{"formula": "F6 Mg1 Mn1 V1", "sg": "P4_2nm", "xc": "r2SCAN+U", "energy above the convex hull [meV atom⁻¹]": 5, "density ρ [g/cc]": 3.71}
{"formula": "Fe1 Li4 Nb1 O12 Po2", "sg": "P1", "xc": "DFT-r2SCAN", "energy above the convex hull [meV atom⁻¹]": 96, "cohesion energy [eV atom⁻¹]": 4.48, "density ρ [g/cc]": 6.03, "E_form (SOC) [eV atom⁻¹]": -1.612}
{"formula": "C13H14ClN3O2", "sg": "P2_1", "xc": "r2SCAN+rVV10", "energy above the convex hull [meV atom⁻¹]": 301, "cohesion energy [eV atom⁻¹]": 4.79, "density ρ [g/cc]": 1.46}
{"formula": "Cl1 Cs2 F5 Re1", "sg": "I4mm", "xc": "DFT-r2SCAN", "energy above the convex hull [meV atom⁻¹]": 25, "cohesion energy [eV atom⁻¹]": 4.20, "density ρ [g/cc]": 4.75, "E_form (SOC) [eV atom⁻¹]": -2.574}
{"formula": "Cl1 K4 O12", "sg": "Im-3", "xc": "DFT-r2SCAN", "energy above the convex hull [meV atom⁻¹]": 51, "cohesion energy [eV atom⁻¹]": 3.00, "density ρ [g/cc]": 2.18}
{"formula": "B1 SrTe", "xc": "r2SCAN+rVV10", "energy above the convex hull [meV atom⁻¹]": 0.0, "cohesion energy [eV atom⁻¹]": 4.26, "density ρ [g/cc]": 4.83, "E_form (SOC) [eV atom⁻¹]": -2.032, "experiment": "cohesive energy 165 kcal/mol, density 4.83 g/cm³ (rock-salt)"}
{"formula": "Fe2 Mn3 O24 P6 Sb1", "sg": "P1", "xc": "r2SCAN+U", "energy above the convex hull [meV atom⁻¹]": 67, "density ρ [g/cc]": 3.62, "E_form (SOC) [eV atom⁻¹]": -2.204}
{"formula": "Cr3 Nb1 O24 P6", "sg": "R3", "xc": "r2SCAN+U", "energy above the convex hull [meV atom⁻¹]": 55, "density ρ [g/cc]": 3.13}
{"formula": "Cs3KCo2Br8", "sg": "P-3m1", "xc": "r2SCAN+U+rVV10", "energy above the convex hull [meV atom⁻¹]": 44, "density ρ [g/cc]": 3.75}
{"formula": "CsRbGeO2S", "sg": "C2/m", "xc": "DFT-r2SCAN", "energy above the convex hull [meV atom⁻¹]": 23, "cohesion energy [eV atom⁻¹]": 3.97, "density ρ [g/cc]": 3.96}
{"formula": "Br3 C1 Eu2 Li1 N2", "sg": "Fd-3m", "xc": "DFT-r2SCAN", "energy above the convex hull [meV atom⁻¹]": 0.0, "cohesion energy [eV atom⁻¹]": 4.64, "density ρ [g/cc]": 5.14}
{"formula": "NaOH·4H2O", "sg": "C2", "xc": "r2SCAN+rVV10", "energy above the convex hull [meV atom⁻¹]": 0.0, "cohesion energy [eV atom⁻¹]": 3.60, "density ρ [g/cc]": 1.46}